Simulation summary

monoclinic Cs$_2$RbTl$_3$Br$_6$ (C2/m) / r²SCAN+rVV10 / formation energy relative to the convex hull 42 meV per atom / cohesive energy 2.98 eV per atom / mass per unit volume 4.98 g/cm^3 / spin-orbit-corrected formation energy per atom -1.408 eV per atom
CuAs7PS7Cl (P21/c) / r²SCAN+rVV10 / formation energy relative to the convex hull 0.0 meV per atom / cohesive energy 3.30 eV per atom / mass per unit volume 3.41 g/cm^3
Ti2FePdBi2 (I-42d) / DFT (r2SCAN) / formation energy relative to the convex hull 46 meV per atom / cohesive energy 4.04 eV per atom / mass per unit volume 9.38 g/cm^3 / spin-orbit-corrected formation energy per atom -0.207 eV per atom
monoclinic C$_{10}$H$_{12}$FNO$_3$ (P2$_1$) / r²SCAN+rVV10 / formation energy relative to the convex hull 193 meV per atom / cohesive energy 4.82 eV per atom / mass per unit volume 1.48 g/cm^3